Calculated properties

## Ti6O in P-31m, no. 162, -1% [11-20] uniaxial strain
HISS results
calculated band gap: 0.00 eV

## Ba2Ti3O8 in C2/m
HSE06 hybrid DFT results
calculated band gap: 4.33 eV

## Hf5SnSb2 in I4/mcm, no. 140
r2SCAN meta-GGA results
calculated band gap: 0.00 eV

## Ba3P2O8 in R-3m, +6.75% shear strain between [1-100] and [11-20]
HSE06 hybrid DFT results
calculated band gap: 7.01 eV